First-principles data

r2SCAN predicts that Zr2Pd4In3 [P-3m1, #164] has a ρλ figure of merit along the worst transport axis of 24.5 ×10⁻¹⁶ Ω m².
r2SCAN gives SrPdAsO6 [P312] a plasma energy of 0.62 eV, an RMS Fermi velocity of 0.82 ×10⁵ m/s, a product of resistivity and mean free path of 113 ×10⁻¹⁶ Ω m², a smallest intraband plasma frequency of 0.50 eV, a max. plasma freq. of 0.67 eV and a ρλ along the most favorable axis of 101 ×10⁻¹⁶ Ω m².